r²SCAN predicts that Ta12NbO33 (space group C2) has a net spin moment of 0.02 μB per atom.
r2SCAN+rVV10 predicts that KZnPuTe3 (space group Cmcm) has a spontaneous magnetization of 0.29 T.
r²SCAN predicts that CaNi2Ir3 (space group P6/mmm) has a 3d-projected local density of states at the Fermi level per eV per calcium atom of 0.11, a 3d-projected local density of states at the Fermi level per eV per nickel atom of 0.80 and a 5d-projected local density of states at the Fermi level per eV per iridium atom of 1.06.
r²SCAN gives CuAu-ordered Ga2AsP (space group P-4m2) an electron DOS effective mass of 0.41 m_e, an effective density of states at the conduction band edge at 300 K of 6.7e+18 per cm³, a spacing of the two lowest CBs of 0.03 eV, a hole effective mass m_h* of 0.38 m_e, a m_h* (DOS) of 1.0 m_e and a valence band effective density of states N_v at 300 K of 2.6e+19 per cm³.
GGA-PBEsol gives TiNbFe4Sn2 (space group P4/mmm) a formation energy from the elements of -0.22 eV atom⁻¹.
r²SCAN gives ScZrTi (space group P-3m1) a G of 40.8 GPa, a Young's modulus E of 105 GPa, a Poisson ratio (ν) of 0.29, a theoretical density of 4.68 g/cc, an inverse volume compressibility of 82.5 GPa and an elastic anisotropy (universal index) of 0.07.
r2SCAN+rVV10 predicts that C10H14ClN3O2 (space group Cc) has an occupation n_2p per C atom of 2.7, a mean energy of the filled carbon 2p states measured from the valence band edge of -5.22 eV, an occupation n_1s per H atom of 0.6, a mean energy of the filled hydrogen 1s states measured from the valence band edge of -6.48 eV, an occupation n_2p per O atom of 5.0 and a mean energy of the filled oxygen 2p states measured from the valence band edge of -4.15 eV.
HSE06 + spin-orbit coupling gives mobile holes (h⁺) in CuCd2GaS4 (space group Cm) a thermoelectric power (TEP) at 300 K with doping of 1e+18 per cubic centimetre of 562 μV/K, a thermoelectric power (TEP) at 300 K with doping of 1e+19 per cubic centimetre of 366 μV/K, a thermoelectric power (TEP) at 300 K with doping of 1e+20 per cubic centimetre of 183 μV/K and a thermoelectric power (TEP) at 300 K with doping of 1e+21 per cubic centimetre of 59 μV/K.
HSE gives orthorhombic yttrium cobaltite a frequency of the highest optical mode at Γ calculated with the HSE06 hybrid functional, neglecting LO–TO splitting of 704 cm^-1, a maximum IR mode intensity calculated with HSE06 of 650 km/mol per formula unit, a total IR intensity per unit volume (HSE06) of 80.41 km/mol per Å³ and a fraction of the total IR intensity in the strongest line (HSE06) of 16 %.
r²SCAN gives MgGaF5 (space group Immm) an effective electron mass in the a direction of 0.50 m_e, an electron mass parallel to the b-axis of 0.52 m_e and an electron effective mass along the c axis of 0.57 m_e.
r²SCAN predicts that Zr on Si's site in amorphous SiO2 (mean over sites) (remark: the same calculation in HSE06 failed its lab check; a learned potential made the glass; only 2 of 6 sites gave a value) has a (+1/0) charge transition level above the VBM of -0.31 eV.
r2SCAN+U gives LiGaV4O8 (space group I-4) an ω_max of 704 cm^-1, an average phonon wavenumber of 400 cm^-1, a Debye temperature from the mean phonon frequency of 767 K, a largest gap in the phonon spectrum of 19 cm^-1, a zero-point energy (ZPE) of 74.4 meV atom⁻¹ and a heat capacity per unit mass at constant volume and 298 K of 0.622 J/(g K).
r²SCAN gives Rb2Li2GeO4 (space group P-1) an average electron effective mass of 0.45 m_e.
evGW@r2SCAN gives Cs2Mg2Si2O7 (space group P-31m) a calculated bandgap of 7.82 eV.
r²SCAN predicts that LiEuO2 (space group Pnma) has a single-crystal elastic constant C11 of 159 GPa, a single-crystal elastic constant C12 of 64.2 GPa, a single-crystal elastic constant C13 of 96.7 GPa, a single-crystal elastic constant C22 of 213 GPa, a single-crystal elastic constant C23 of 61.0 GPa and a single-crystal elastic constant C33 of 173 GPa.
HSE gives RbTlIn2I4 (space group P2/m) a unit cell dimension a of 8.771 Å, a cell parameter along the b axis of 5.067 Å and a unit-cell edge length c of 8.777 Å.